DFT results

Cs2LiGaF6 in #164
functional: r2SCAN
vibrational contribution to the free energy at 50 K: 43 meV atom⁻¹
vibrational contribution to the free energy at 100 K: 39 meV atom⁻¹
vibrational contribution to the free energy at 200 K: 21 meV atom⁻¹
vibrational contribution to the free energy at 298 K: -6 meV atom⁻¹
vibrational contribution to the free energy at 600 K: -129 meV atom⁻¹
vibrational contribution to the free energy at 1000 K: -350 meV atom⁻¹

ZnC4N2S4O8F12 in #14
functional: r²SCAN+rVV10
vibrational contribution to the free energy at 50 K: 99 meV atom⁻¹
vibrational contribution to the free energy at 100 K: 96 meV atom⁻¹
vibrational contribution to the free energy at 200 K: 86 meV atom⁻¹
vibrational contribution to the free energy at 298 K: 69 meV atom⁻¹
vibrational contribution to the free energy at 600 K: -12 meV atom⁻¹
vibrational contribution to the free energy at 1000 K: -170 meV atom⁻¹

stibivanite (VSb2O5) in #15
functional: r²SCAN+U
vibrational contribution to the free energy at 50 K: 65 meV atom⁻¹
vibrational contribution to the free energy at 100 K: 63 meV atom⁻¹
vibrational contribution to the free energy at 200 K: 51 meV atom⁻¹
vibrational contribution to the free energy at 298 K: 31 meV atom⁻¹
vibrational contribution to the free energy at 600 K: -65 meV atom⁻¹
vibrational contribution to the free energy at 1000 K: -247 meV atom⁻¹

MgCd4Se5 in #160
functional: r²SCAN+rVV10
vibrational contribution to the free energy at 50 K: 24 meV atom⁻¹
vibrational contribution to the free energy at 100 K: 17 meV atom⁻¹
vibrational contribution to the free energy at 200 K: -9 meV atom⁻¹
vibrational contribution to the free energy at 298 K: -47 meV atom⁻¹
vibrational contribution to the free energy at 600 K: -206 meV atom⁻¹
vibrational contribution to the free energy at 1000 K: -476 meV atom⁻¹

Ba5Bi3 in #193
functional: r²SCAN+rVV10
vibrational contribution to the free energy at 50 K: 9 meV atom⁻¹
vibrational contribution to the free energy at 100 K: -2 meV atom⁻¹
vibrational contribution to the free energy at 200 K: -42 meV atom⁻¹
vibrational contribution to the free energy at 298 K: -93 meV atom⁻¹
vibrational contribution to the free energy at 600 K: -297 meV atom⁻¹
vibrational contribution to the free energy at 1000 K: -628 meV atom⁻¹

YbZn2P2 in #164
functional: r2SCAN
vibrational contribution to the free energy at 50 K: 33 meV atom⁻¹
vibrational contribution to the free energy at 100 K: 29 meV atom⁻¹
vibrational contribution to the free energy at 200 K: 10 meV atom⁻¹
vibrational contribution to the free energy at 298 K: -19 meV atom⁻¹
vibrational contribution to the free energy at 600 K: -152 meV atom⁻¹
vibrational contribution to the free energy at 1000 K: -387 meV atom⁻¹

SrRhIrO6 in P312
functional: r2SCAN
vibrational contribution to the free energy at 50 K: 65 meV atom⁻¹
vibrational contribution to the free energy at 100 K: 63 meV atom⁻¹
vibrational contribution to the free energy at 200 K: 53 meV atom⁻¹
vibrational contribution to the free energy at 298 K: 35 meV atom⁻¹
vibrational contribution to the free energy at 600 K: -55 meV atom⁻¹
vibrational contribution to the free energy at 1000 K: -230 meV atom⁻¹

GaPSe3S in #1
functional: r²SCAN+rVV10
vibrational contribution to the free energy at 50 K: 37 meV atom⁻¹
vibrational contribution to the free energy at 100 K: 33 meV atom⁻¹
vibrational contribution to the free energy at 200 K: 14 meV atom⁻¹
vibrational contribution to the free energy at 298 K: -16 meV atom⁻¹
vibrational contribution to the free energy at 600 K: -147 meV atom⁻¹
vibrational contribution to the free energy at 1000 K: -380 meV atom⁻¹

GaGeO3 in #162
functional: r2SCAN
vibrational contribution to the free energy at 50 K: 73 meV atom⁻¹
vibrational contribution to the free energy at 100 K: 72 meV atom⁻¹
vibrational contribution to the free energy at 200 K: 65 meV atom⁻¹
vibrational contribution to the free energy at 298 K: 51 meV atom⁻¹
vibrational contribution to the free energy at 600 K: -26 meV atom⁻¹
vibrational contribution to the free energy at 1000 K: -183 meV atom⁻¹

L10 MnPd
functional: r2SCAN
vibrational contribution to the free energy at 50 K: 30 meV atom⁻¹
vibrational contribution to the free energy at 100 K: 27 meV atom⁻¹
vibrational contribution to the free energy at 200 K: 9 meV atom⁻¹
vibrational contribution to the free energy at 298 K: -20 meV atom⁻¹
vibrational contribution to the free energy at 600 K: -153 meV atom⁻¹
vibrational contribution to the free energy at 1000 K: -388 meV atom⁻¹

GaF3 in R-3c
functional: r2SCAN
vibrational contribution to the free energy at 50 K: 59 meV atom⁻¹
vibrational contribution to the free energy at 100 K: 57 meV atom⁻¹
vibrational contribution to the free energy at 200 K: 48 meV atom⁻¹
vibrational contribution to the free energy at 298 K: 30 meV atom⁻¹
vibrational contribution to the free energy at 600 K: -61 meV atom⁻¹
vibrational contribution to the free energy at 1000 K: -239 meV atom⁻¹

Hf2NiRuSb2 in I-42d
functional: r2SCAN
vibrational contribution to the free energy at 50 K: 29 meV atom⁻¹
vibrational contribution to the free energy at 100 K: 26 meV atom⁻¹
vibrational contribution to the free energy at 200 K: 7 meV atom⁻¹
vibrational contribution to the free energy at 298 K: -23 meV atom⁻¹
vibrational contribution to the free energy at 600 K: -158 meV atom⁻¹
vibrational contribution to the free energy at 1000 K: -397 meV atom⁻¹

Gd2O2Te in #139
functional: r2SCAN
vibrational contribution to the free energy at 50 K: 43 meV atom⁻¹
vibrational contribution to the free energy at 100 K: 39 meV atom⁻¹
vibrational contribution to the free energy at 200 K: 21 meV atom⁻¹
vibrational contribution to the free energy at 298 K: -7 meV atom⁻¹
vibrational contribution to the free energy at 600 K: -130 meV atom⁻¹
vibrational contribution to the free energy at 1000 K: -353 meV atom⁻¹

Sr5CaO6 in #12
functional: r2SCAN
vibrational contribution to the free energy at 50 K: 43 meV atom⁻¹
vibrational contribution to the free energy at 100 K: 41 meV atom⁻¹
vibrational contribution to the free energy at 200 K: 28 meV atom⁻¹
vibrational contribution to the free energy at 298 K: 5 meV atom⁻¹
vibrational contribution to the free energy at 600 K: -105 meV atom⁻¹
vibrational contribution to the free energy at 1000 K: -310 meV atom⁻¹

TiMnCoSn in #216
functional: r2SCAN
vibrational contribution to the free energy at 50 K: 29 meV atom⁻¹
vibrational contribution to the free energy at 100 K: 24 meV atom⁻¹
vibrational contribution to the free energy at 200 K: 4 meV atom⁻¹
vibrational contribution to the free energy at 298 K: -27 meV atom⁻¹
vibrational contribution to the free energy at 600 K: -166 meV atom⁻¹
vibrational contribution to the free energy at 1000 K: -410 meV atom⁻¹

BaY6Si3B6O24F2 in #156
functional: r2SCAN
vibrational contribution to the free energy at 50 K: 94 meV atom⁻¹
vibrational contribution to the free energy at 100 K: 93 meV atom⁻¹
vibrational contribution to the free energy at 200 K: 87 meV atom⁻¹
vibrational contribution to the free energy at 298 K: 75 meV atom⁻¹
vibrational contribution to the free energy at 600 K: 8 meV atom⁻¹
vibrational contribution to the free energy at 1000 K: -133 meV atom⁻¹

MnSn2(BO3)2 in #12
functional: r²SCAN+U+rVV10
vibrational contribution to the free energy at 50 K: 84 meV atom⁻¹
vibrational contribution to the free energy at 100 K: 82 meV atom⁻¹
vibrational contribution to the free energy at 200 K: 71 meV atom⁻¹
vibrational contribution to the free energy at 298 K: 54 meV atom⁻¹
vibrational contribution to the free energy at 600 K: -33 meV atom⁻¹
vibrational contribution to the free energy at 1000 K: -200 meV atom⁻¹

Ba2CaCuCr2F14 in #15
functional: r²SCAN+U
vibrational contribution to the free energy at 50 K: 50 meV atom⁻¹
vibrational contribution to the free energy at 100 K: 48 meV atom⁻¹
vibrational contribution to the free energy at 200 K: 35 meV atom⁻¹
vibrational contribution to the free energy at 298 K: 13 meV atom⁻¹
vibrational contribution to the free energy at 600 K: -93 meV atom⁻¹
vibrational contribution to the free energy at 1000 K: -290 meV atom⁻¹

eta-carbide-type Ti4Cu2O
functional: r2SCAN
vibrational contribution to the free energy at 50 K: 46 meV atom⁻¹
vibrational contribution to the free energy at 100 K: 44 meV atom⁻¹
vibrational contribution to the free energy at 200 K: 32 meV atom⁻¹
vibrational contribution to the free energy at 298 K: 11 meV atom⁻¹
vibrational contribution to the free energy at 600 K: -93 meV atom⁻¹
vibrational contribution to the free energy at 1000 K: -291 meV atom⁻¹

Rb2PbPuSe4 in P2/m
functional: r²SCAN+rVV10
vibrational contribution to the free energy at 50 K: 17 meV atom⁻¹
vibrational contribution to the free energy at 100 K: 9 meV atom⁻¹
vibrational contribution to the free energy at 200 K: -22 meV atom⁻¹
vibrational contribution to the free energy at 298 K: -65 meV atom⁻¹
vibrational contribution to the free energy at 600 K: -240 meV atom⁻¹
vibrational contribution to the free energy at 1000 K: -532 meV atom⁻¹

RbMg(CO3)F in #189
functional: r2SCAN
vibrational contribution to the free energy at 50 K: 84 meV atom⁻¹
vibrational contribution to the free energy at 100 K: 81 meV atom⁻¹
vibrational contribution to the free energy at 200 K: 69 meV atom⁻¹
vibrational contribution to the free energy at 298 K: 49 meV atom⁻¹
vibrational contribution to the free energy at 600 K: -46 meV atom⁻¹
vibrational contribution to the free energy at 1000 K: -224 meV atom⁻¹

CaRuO4 in #60
functional: r2SCAN
vibrational contribution to the free energy at 50 K: 66 meV atom⁻¹
vibrational contribution to the free energy at 100 K: 65 meV atom⁻¹
vibrational contribution to the free energy at 200 K: 55 meV atom⁻¹
vibrational contribution to the free energy at 298 K: 37 meV atom⁻¹
vibrational contribution to the free energy at 600 K: -52 meV atom⁻¹
vibrational contribution to the free energy at 1000 K: -226 meV atom⁻¹

cubic Ni3B7O13I boracite
functional: r²SCAN+U
vibrational contribution to the free energy at 50 K: 113 meV atom⁻¹
vibrational contribution to the free energy at 100 K: 112 meV atom⁻¹
vibrational contribution to the free energy at 200 K: 107 meV atom⁻¹
vibrational contribution to the free energy at 298 K: 97 meV atom⁻¹
vibrational contribution to the free energy at 600 K: 39 meV atom⁻¹
vibrational contribution to the free energy at 1000 K: -86 meV atom⁻¹

BaGe2F6 in #15
functional: r2SCAN
vibrational contribution to the free energy at 50 K: 41 meV atom⁻¹
vibrational contribution to the free energy at 100 K: 37 meV atom⁻¹
vibrational contribution to the free energy at 200 K: 18 meV atom⁻¹
vibrational contribution to the free energy at 298 K: -10 meV atom⁻¹
vibrational contribution to the free energy at 600 K: -137 meV atom⁻¹
vibrational contribution to the free energy at 1000 K: -364 meV atom⁻¹